MgTi3C2N2 (space group R-3m) was studied in r2SCAN, where its volume of the unit cell (hexagonal axes) equals 239.3 Å³, its number of atoms in the cell equals 24 and its volume per atom equals 9.970 Å³. Rb2SnP2 (space group Ibam) was studied in r2SCAN, where its unit cell volume (20 atoms) equals 685.0 Å³. Within r2SCAN, Sc2TiZnN (space group P4/mmm) is found to have a unit cell volume of 78.45 Å³ and a number of formula units Z of 1. Within SevenNet-0 (machine-learned potential), VTe (space group Cmcm) (remark: doubtful: it relaxed to a cell whose proportions differ from the given one's by over 8%) is found to have a unit cell volume (8 atoms) of 176.2 Å³ and a volume per atom of 22.02 Å³. Ta10W6PdSe2 (space group I4/mmm) was studied in r2SCAN, where its cell volume (38 atoms) equals 667.7 Å³ and its volume per atom equals 17.57 Å³. GeBiSb3Te7 (space group P3m1) was studied in LDA, where its volume of the conventional unit cell equals 363.3 Å³ and its number of formula units Z equals 1. Within rVV10, InAl3Te2S2 (space group Cm) is found to have a unit cell volume of 445.6 Å³, a number of atoms in the cell of 16 and a volume per atom of 27.85 Å³. Within r2SCAN, B2 AuCd (space group Pm-3m) is found to have a conventional cell volume of 37.71 Å³ and a number of atoms in the cell of 2. Ru4Bi7Pb (space group Cm) was studied in HISS, where its volume of the conventional unit cell (24 atoms) equals 559.3 Å³. LuNi2B2C (space group I4/mmm) was studied in r2SCAN, where its cell volume equals 124.8 Å³ and its number of atoms in the cell equals 12. TlCl (space group Cmcm) was studied in rev-vdW-DF2, where its unit cell volume equals 241.4 Å³, its number of atoms in the cell equals 8 and its volume per atom equals 30.18 Å³. perovskite KMgF3 was studied in PET-OMat-S (machine-learned potential), where its unit cell volume (Z = 1) equals 66.56 Å³.